{"compound": "Sn1 Y1 Zr1", "space_group": "P4/nmm", "method": "r²SCAN", "min. optical phonon freq. at Γ (imag. as negative) [cm^-1]": 81.87}
{"compound": "Ag1 Ta3", "space_group": "Pm-3n", "method": "GGA-PBEsol", "min. optical phonon freq. at Γ (imag. as negative) [cm^-1]": 75.34}
{"compound": "Cd4 S1 Te3", "space_group": "R3m", "method": "GGA-PBEsol", "min. optical phonon freq. at Γ (imag. as negative) [cm^-1]": 23.38}
{"compound": "Cs2 H6 In1 Na1", "space_group": "Fm-3m", "system": "external pressure of 3 GPa", "method": "r²SCAN", "min. optical phonon freq. at Γ (imag. as negative) [cm^-1]": 86.46, "⟨ε∞⟩": 3.794, "directionally averaged long-wavelength refractive index": 1.948, "birefringence n∥ − n⊥ relative to the optic axis": 0.000}
{"compound": "Bi1 In1 S4 Zn1", "space_group": "Imma", "method": "PET-MAD-S 1.6+D3(BJ) (machine-learned potential)", "min. optical phonon freq. at Γ (imag. as negative) [cm^-1]": 31.70, "κl,avg (300 K) [W/(m K)]": 2.684, "Tr(κL)/3 at 300 K with zero isotopic mass variance [W/(m K)]": 2.689}
{"compound": "Cu2InAlSe4", "space_group": "I-4", "system": "+0.75% biaxial strain in the (001) plane", "method": "GGA-PBEsol", "min. optical phonon freq. at Γ (imag. as negative) [cm^-1]": 57.93}
{"compound": "Br1 Cl3 Mg2", "space_group": "Pmm2", "method": "PET-OMat-S+D3(BJ) (machine-learned potential)", "min. optical phonon freq. at Γ (imag. as negative) [cm^-1]": 43.92}
{"compound": "AgInSe", "space_group": "Cmcm", "system": "on the lattice of KInSe", "method": "r²SCAN", "min. optical phonon freq. at Γ (imag. as negative) [cm^-1]": -80.18}
{"compound": "Co1 Mn1", "space_group": "Pm-3m", "system": "under biaxial strain of +2.4% in the (110) plane", "method": "MACE-MPA-0 (machine-learned potential)", "min. optical phonon freq. at Γ (imag. as negative) [cm^-1]": 194.6}
{"compound": "As1 Br1 Te1", "space_group": "P6₃mc", "method": "DFT-LDA", "min. optical phonon freq. at Γ (imag. as negative) [cm^-1]": 26.80}
{"compound": "Al2 In3 P4 Sb1", "space_group": "R3m", "system": "using the In₃Ga₂P₄Sb cell parameters", "method": "GGA-PBEsol", "min. optical phonon freq. at Γ (imag. as negative) [cm^-1]": 28.06}
{"compound": "Cr3W2", "space_group": "C2/m", "method": "GGA-PBEsol", "min. optical phonon freq. at Γ (imag. as negative) [cm^-1]": 134.1}